First-principles data

DFT-r2SCAN predicts that AgZn<sub>4</sub>In (space group F-43m, No. 216) has a bulk modulus B<sub>0</sub> of 78 GPa. DFT-r2SCAN predicts that Y<sub>7</sub>Al<sub>2</sub>Te<sub>2</sub> (space group Imm2, No. 44) has a bulk modulus B<sub>0</sub> of 58 GPa. DFT-r2SCAN predicts that α-Zr<sub>2</sub>O(PO<sub>4</sub>)<sub>2</sub> has a bulk modulus B<sub>0</sub> of 87 GPa. rVV10 predicts that MgThIBr<sub>5</sub> (space group Cm, No. 8) has a bulk modulus B<sub>0</sub> of 13 GPa. r2SCAN+rVV10 predicts that BaSiP<sub>2</sub> (space group C2/c, No. 15) has a bulk modulus B<sub>0</sub> of 60 GPa. DFT-r2SCAN predicts that Mg<sub>2</sub>Pd<sub>3</sub>Au<sub>4</sub> (space group C2/m, No. 12) has a bulk modulus B<sub>0</sub> of 138 GPa. DFT-PBEsol gives LuAuTe2 (space group R-3m) a bulk modulus B<sub>0</sub> of 40 GPa. MS2, Reuss's bound, as under hydrostatic pressure gives rutile GeO<sub>2</sub> (space group P4<sub>2</sub>/mnm, No. 136) a bulk modulus B<sub>0</sub> of 229 GPa. As measured, it has a bulk modulus of 258 GPa (argutite, isothermal).